Simulation summary

Crystal, Functional, Harmonic heat capacity at 298 K by r2SCAN [J/(mol K)]
B2 FeCo, "r2SCAN, harmonic, at constant volume", 44.8